Simulation summary

MoCaN2 (P6_3/mmc)
functional: DFT-r2SCAN
hole eff. mass (ab plane): 0.19 m₀
effective mass of holes in the c direction: 1.0 m₀